With DFT-PBE, we obtain for Sc2TiPt5 (#139) a magnetic moment per formula unit of 1.55 μB. With DFT-r2SCAN, we obtain for Ca2WAl (#129) a magnetic moment per formula unit of 0.00 μB. Calculations on K2Np(PO4)2 (P-3) with r2SCAN+U yield a magnetic moment per formula unit of 3.00 μB. With DFT-r2SCAN, we obtain for Ta11VN12 (#155) a magnetic moment per formula unit of 0.00 μB. With r2SCAN+rVV10, we obtain for ZnZrTe3 (Pm) a magnetic moment per formula unit of 0.00 μB. Calculations on CsLi10MgGeSb3S16 (#2) with r2SCAN+rVV10 yield a magnetic moment per formula unit of 0.00 μB. With DFT-r2SCAN, we obtain for Ca5Pb2O8 (#71) a magnetic moment per formula unit of 0.00 μB. With DFT-PBE, we obtain for Na2H(OH) (#31) a magnetic moment per formula unit of 0.00 μB. With B3LYP, we obtain for KBa7W8O32 (#1) a magnetic moment per formula unit of 1.00 μB. With DFT-PBE, we obtain for PTO (#91) a magnetic moment per formula unit of 0.00 μB. With DFT-r2SCAN, we obtain for Mn6O6TeF6 (#148) a magnetic moment per formula unit of 0.00 μB. Calculations on TaMoCo8Al2 (#156) with DFT-r2SCAN (remark: another spin order may be lower) yield a magnetic moment per formula unit of 13.44 μB. Calculations on Ti4Ru2Fe4Ir2Zn3Ga (#42) with DFT-PBEsol (remark: another spin order may be lower) yield a magnetic moment per formula unit of 4.13 μB. Calculations on Mo6Ni6C (Fd-3m) with DFT-r2SCAN yield a magnetic moment per formula unit of 0.00 μB. Calculations on K2Ag2SiTe4 (#13) with r2SCAN+rVV10 yield a magnetic moment per formula unit of 0.00 μB. Calculations on Y2CuP2I (R3m) with r2SCAN+rVV10 yield a magnetic moment per formula unit of 0.00 μB. With DFT (LDA), we obtain for RuNiCu2 (#8) a magnetic moment per formula unit of 0.00 μB. With DFT-r2SCAN, we obtain for K2PdI2Br4 (#44) a magnetic moment per formula unit of 0.00 μB. Calculations on La24Ga7VO48 (#8) with r2SCANh (remark: the magnetic order is undecided) yield a magnetic moment per formula unit of 2.00 μB. Calculations on Co3NiB2 (#42) with vdW-DF-cx (remark: other calculations of this phase find no net moment) yield a magnetic moment per formula unit of 2.34 μB. Calculations on CrMoO3 (#148) with DFT-HSE06 yield a magnetic moment per formula unit of 0.00 μB. Calculations on FeRuGa (P21/m) with DFT-r2SCAN (remark: another spin order may be lower) yield a magnetic moment per formula unit of 2.83 μB. Calculations on NdTmSbTe3 (#25) with r2SCAN+rVV10 (remark: 4f moments left out) yield a magnetic moment per formula unit of 0.00 μB. With DFT-r2SCAN, we obtain for RaCuTe2O7 (#40) a magnetic moment per formula unit of 0.00 μB.